compound & space group & system & theory & remark & result & experimental value \\
\hline
rhombohedral Ni2YSbO6 & R3 & - & r2SCAN+U & - & calculated non-polar reference's band gap 3.51 eV & - \\
PbFe2(AsO4)2(OH)2 & C2/m & - & r2SCAN+U & - & electron density of states mass 13 m_e; effective density of conduction states at 300 K 1.1e+21 per cm³; distance to the next conduction band of its spin 0.00 eV; hole mass 1.8 m_e; hole density of states mass 1.9 m_e; effective density of valence states at 300 K 6.6e+19 per cm³ & - \\
tetragonal Nb3Ge2 & P4/mbm & - & r²SCAN & - & reflectance (450 nm) 47 %; reflectance (550 nm) 50 %; reflectance (633 nm) 56 %; reflectance (650 nm) 56 % & - \\
substitutional Zn on the Ga site at the As-terminated Al(001)/GaAs(001) interface & - & at a coverage of 1.56 × 10¹⁴ atoms cm⁻² & HSE06 & an idealized interface; the same calculation in r2SCAN failed its lab check on Si and Ge & shift of the electron barrier (doped less clean) 0.53 eV & - \\
Si2S5 & Cmcm & - & r2SCAN+rVV10 & - & magnetic moment 0.00 μB/atom & - \\
Y2O3 & - & N migration by the vacancy mechanism, bixbyite, on O's site, paired with a vacancy of O, charge +1 & CCSD(T) embedded in RPA+ & this method missed its lab check & migration barrier (in all three dimensions) 1.58 eV & - \\
monoclinic CoCeTlS3 & P2_1/m & - & r2SCAN+rVV10 & - & sizes of spin moments (with spin-orbit coupling, Ce) 0.05 μB; sizes of spin moments (with spin-orbit coupling, Co) 1.88 μB & - \\
monoclinic CrMnY2O6 & P2_1/c & (010) face, 2 O termination above Y, pattern: 1 of 2 that end so, from the bulk band edges & HSE06 & - & surface electron affinity 3.41 eV & - \\
rhombohedral NbTiC & R-3m & - & SG4 & - & formation energy -0.63 eV/atom & - \\
monoclinic RhFe3As4 & Pm & - & r²SCAN & - & magnetic moment 0.00 μB/atom & - \\
KAgPuTeSe2 & P21/m & - & r2SCAN+rVV10 & - & band centre from the Fermi level (filled shells, Pu 5f) -1.50 eV; electrons per atom (filled shells, Te 5s) 1.8; band centre from the Fermi level (filled shells, Te 5s) -10.70 eV; electrons per atom (filled shells, Te 5p) 4.5; band centre from the Fermi level (filled shells, Te 5p) -1.95 eV; electrons per atom (filled shells, Se 4p) 4.6 & - \\
LaYO2Te & I4mm & - & r2SCAN + SOC & - & undoped conductivity over relaxation time (900 K) 0.00015 ×10¹⁸ per Ω m s & - \\
PbS & Cmcm & - & r2SCAN+rVV10 & - & electron mass within layers 1.7 m_e; electron density of states mass 0.94 m_e; effective density of conduction states at 300 K 2.3e+19 per cm³; distance to the next conduction band 2.00 eV; hole mass 0.26 m_e; hole mass within layers 0.18 m_e & PbS (Fm-3m): hole mass = 0.1 m_e (approximate) \\
Mo2N(001) (I4_1/amd) with a Cs(100) (Im-3m) overlayer & - & - & r2SCAN+rVV10 & - & work of separation 0.808 J/m²; shortest distance across 3.25 Å; contact potential -1.71 eV & - \\
MgZn7O8 & Cm & - & r²SCAN & - & rms displacement at 298 K (O, a) 0.085 Å; rms displacement at 298 K (O, b) 0.084 Å; rms displacement at 298 K (O, c) 0.084 Å & - \\
orthorhombic Pt6Ni5Mo & Immm & - & r2SCAN + SOC & - & orbital moments (spins along a, Mo) -0.003 μB & - \\
Sr2MgBN3 & P4/mmm & - & MACE-MPA-0 (machine-learned potential) & - & volume 16.1 Å³/atom & - \\
SrAlON & Pca21 & - & r²SCAN & - & elastic constant (C11) 185 GPa; elastic constant (C12) 78.2 GPa; elastic constant (C13) 82.7 GPa; elastic constant (C22) 168 GPa; elastic constant (C23) 59.9 GPa; elastic constant (C33) 262 GPa & - \\
cubic BiCdBaNa & F-43m & - & PBEsol & doubtful: two programs disagree under PBEsol & volume 32.6 Å³/atom & - \\
interface of GaN with In0.1875Al0.6875Ga0.125N, strained to GaN (0001) & - & - & HSE06 + SOC & this method failed a lab check: barrier for holes & hole barrier from the first layer into the second 0.324 eV & - \\
orthorhombic ZnCd3O4 & Pmn2_1 & - & r²SCAN & - & mean Bader charge (Cd) 1.21 e; mean Bader charge (Zn) 1.28 e; mean Bader charge (O) -1.23 e & - \\
orthorhombic Zn3Ir2Sr3 & Cmcm & - & r²SCAN & - & permittivity at 633 nm (ε1) -1.2; permittivity at 633 nm (ε2) 16 & - \\
orthorhombic In3Au2IrYGd2 & Amm2 & - & r²SCAN & - & mean Bader basin volume (Gd) 18.1 Å³; mean Bader basin volume (Y) 16.0 Å³; mean Bader basin volume (Ir) 25.7 Å³; mean Bader basin volume (Au) 29.8 Å³; mean Bader basin volume (In) 22.0 Å³ & - \\
hexagonal zirconium monosulfide (ZrS) & P6_3mc & - & RPA@r2SCAN & doubtful: it includes the strain energy of another functional's geometry & energy relative to the P4/nmm structure 430.5 meV/atom & - \\
orthorhombic ZnYCsTe3 & Cmcm & - & r2SCAN+rVV10 and r2SCAN & - & hole Frohlich coupling 1.54; hole polaron binding 28 meV; hole polaron mass 0.59 m_e; mean longitudinal polar phonon 19 meV & - \\
monoclinic Al6Pd3Mg & P2_1/m & - & r²SCAN & - & unscreened plasma energy of free electrons 4.36 eV; least unscreened plasma energy over polarisations 2.95 eV; lowest plasmon 16.12 eV; plasmonic quality −ε1/ε2 at 633 nm 0.08; sunlight absorbed by an opaque piece 38 %; daylight through a 10 nm film 21 % & - \\
orthorhombic VTaO5 & Pnma & - & r²SCAN & - & nearest neighbours (V–O) 1.69 Å; nearest neighbours (Ta–O) 1.90 Å & - \\
Li2SnF6 & P42/mnm & - & r2SCAN+U+rVV10 & - & density 4.14 g/cm³ & - \\
Bi3SbTe3 & P21/m & - & PET-OMAD-S (machine-learned potential) & - & volume 34.6 Å³/atom & - \\
tetragonal MoZr8 & I4/mmm & - & BEEF-vdW & doubtful: it includes the strain energy of another functional's geometry & formation energy 0.06 eV/atom & - \\
monoclinic NiAgAc2O6 & P2_1/c & - & r2SCAN+U & - & electrons per atom (filled shells, Ag 4d) 9.1; band centre from the Fermi level (filled shells, Ag 4d) -4.50 eV; electrons per atom (filled shells, Ni 3d) 8.1; band centre from the Fermi level (filled shells, Ni 3d) -3.30 eV; electrons per atom (filled shells, Ac 6d) 1.0; band centre from the Fermi level (filled shells, Ac 6d) -3.09 eV & - \\
Li4P2S6 & P-3m1 & As on S's site, site 6i at 0.23 0.77 0.24, in the growth that favours it most & r2SCAN with HSE06 band edges & - & formation energy with Fermi level at valence band top (charge +3) -0.32 eV; formation energy with Fermi level at valence band top (charge +2) -0.09 eV; formation energy with Fermi level at valence band top (charge +1) 0.39 eV; formation energy with Fermi level at valence band top (charge 0) 1.66 eV; formation energy with Fermi level at valence band top (charge -1) 3.47 eV & - \\